| Formula | Space group | Case | Functional | Calculated band gap Eg [eV] | experimental value |
|---|---|---|---|---|---|
| Al2PAsO8 | No. 65 | applied [001]–[100] shear of +3.6% | r²SCAN | 2.67 | - |
| CaPt2GaSn | No. 129 | - | WC | 0.00 | - |
| Be2SnGeP4 | No. 82 | - | r²SCAN | 1.17 | - |
| PtAu2 | C2/m | - | HSE06 | 0.00 | - |
| Au3Cu2 | No. 164 | - | BEEF-vdW | 0.00 | - |
| carbon disulfide (CS2) | No. 64 | P = 3 GPa | LDA | 2.19 | - |
| silica (SiO2) | No. 12 | - | HSE06 | 8.12 | SiO2 (phase not stated): band gap 9.0 eV (indirect) |
| Ba2Al3InSe4Te4 | No. 6 | - | r2SCAN+D3(BJ)-ATM | 2.20 | - |
| PbGe2Si5 | No. 25 | P = 2 GPa | GFN1-xTB (tight binding) | 0.00 | - |
| Cu2HgBrCl2I | No. 1 | - | B1WC | 1.64 | - |
| Cu9In2Ge | No. 123 | biaxially strained by -1% in the (110) plane | HSE06 | 0.00 | - |
| InGa2S2Se | No. 8 | - | rev-vdW-DF2 | 1.22 | - |
| Zr2TiMoN4 | P2/m | +3% biaxial strain in the (100) plane | PBEsol | 0.00 | - |
| KBa16Ag15Sb15P | No. 187 | - | HSEsol | 0.48 | - |
| Nb3MoCN2 | Immm | - | WC | 0.00 | - |
| MnGeO | No. 1 | - | HSE06 | 0.00 | - |